Computed values

r²SCAN run on Ta2V (#63) finished: convex hull distance ΔE_hull = 55 meV/atom, atomisation energy per atom = 6.88 eV atom⁻¹, DOS at the Fermi level = 0.52 per eV per atom, bare Sommerfeld coefficient = 3.63 mJ/(mol K²), ρ = 13.67 g cm⁻³, formation energy with SOC = -0.026 eV atom⁻¹
PBEsol+DMFT run on Mo2Al (I4/mmm) finished: γ = 7.677 mJ/(mol K²)
r²SCAN run on K4NaMg3F12 (Im-3m) finished: convex hull distance ΔE_hull = 40 meV/atom, atomisation energy per atom = 4.25 eV atom⁻¹, DOS at the Fermi level = 0.54 per eV per atom, bare Sommerfeld coefficient = 25.2 mJ/(mol K²), ρ = 2.97 g cm⁻³
PBEsol+DMFT run on (1 1 0) Pd5Ni surface (#123), 7.7 Å thin film finished: γ = 46.104 mJ/(mol K²)
r²SCAN run on YAgAu (#123) finished: convex hull distance ΔE_hull = 17 meV/atom, atomisation energy per atom = 4.10 eV atom⁻¹, DOS at the Fermi level = 0.37 per eV per atom, bare Sommerfeld coefficient = 2.64 mJ/(mol K²), ρ = 10.37 g cm⁻³, formation energy with SOC = -0.642 eV atom⁻¹
r²SCAN run on La4Ir2Zn (#8) finished: convex hull distance ΔE_hull = 51 meV/atom, atomisation energy per atom = 5.09 eV atom⁻¹, DOS at the Fermi level = 0.74 per eV per atom, bare Sommerfeld coefficient = 12.18 mJ/(mol K²), ρ = 8.28 g cm⁻³, formation energy with SOC = -0.582 eV atom⁻¹
r²SCAN run on Pt4Ga3Ge (#6) finished: convex hull distance ΔE_hull = 1 meV/atom, atomisation energy per atom = 5.05 eV atom⁻¹, DOS at the Fermi level = 0.31 per eV per atom, bare Sommerfeld coefficient = 5.84 mJ/(mol K²), ρ = 13.52 g cm⁻³, formation energy with SOC = -0.628 eV atom⁻¹
r²SCAN run on Ti8ON7 (#225) finished: Cp at room temperature = 304 J/(mol K), mass-specific heat capacity at room temperature = 0.610 J/(g K), molar electronic heat capacity Ce = 5 J/(mol K)
r²SCAN run on Ti4InGaN2 (P-6m2) finished: convex hull distance ΔE_hull = 4 meV/atom, atomisation energy per atom = 5.46 eV atom⁻¹, DOS at the Fermi level = 0.45 per eV per atom, bare Sommerfeld coefficient = 8.40 mJ/(mol K²), ρ = 6.17 g cm⁻³
PBEsol+DMFT run on gadolinium cuprate (Gd2CuO4) (#139) finished: γ = 3.423 mJ/(mol K²)
r²SCAN run on Ba3Cu2Ga4 (P-6m2) finished: convex hull distance ΔE_hull = 63 meV/atom, atomisation energy per atom = 3.16 eV atom⁻¹, DOS at the Fermi level = 0.58 per eV per atom, bare Sommerfeld coefficient = 12.33 mJ/(mol K²), ρ = 5.50 g cm⁻³
r2SCAN, harmonic, at constant volume run on Ba4Zr3O10 (#139) finished: harmonic phonon specific heat Cph at 298 K using the r2SCAN functional = 359 J/(mol K)
r²SCAN run on CuAl (#62) finished: convex hull distance ΔE_hull = 31 meV/atom, atomisation energy per atom = 3.95 eV atom⁻¹, DOS at the Fermi level = 0.21 per eV per atom, bare Sommerfeld coefficient = 0.96 mJ/(mol K²), ρ = 5.65 g cm⁻³; vs expt.: CuAl (η, C2/m): density 5.31 g/cm³
r²SCAN run on LaAuAl (P-6m2) finished: convex hull distance ΔE_hull = 31 meV/atom, atomisation energy per atom = 4.44 eV atom⁻¹, DOS at the Fermi level = 0.55 per eV per atom, bare Sommerfeld coefficient = 3.87 mJ/(mol K²), ρ = 8.32 g cm⁻³, formation energy with SOC = -0.817 eV atom⁻¹
r²SCAN run on ScRuIr2B (#123) finished: convex hull distance ΔE_hull = 87 meV/atom, atomisation energy per atom = 6.81 eV atom⁻¹, DOS at the Fermi level = 0.27 per eV per atom, bare Sommerfeld coefficient = 3.25 mJ/(mol K²), ρ = 13.01 g cm⁻³, formation energy with SOC = -0.640 eV atom⁻¹
r²SCAN run on Dy3Co6Sn5 (#71) finished: convex hull distance ΔE_hull = 55 meV/atom, DOS at the Fermi level = 0.61 per eV per atom, bare Sommerfeld coefficient = 20.3 mJ/(mol K²), ρ = 9.21 g cm⁻³, total moment (4f moments not included) = 0.00 μB per formula unit, formation energy with SOC = -0.337 eV atom⁻¹